Simulation summary

LaCu3In2 [Cmmm]
functional: r2SCAN
volume of the conventional unit cell (12 atoms): 231.1 Å³
volume per atom: 19.26 Å³

tetragonal strontium molybdate
functional: PBE
cell volume V (Z = 4): 363.9 Å³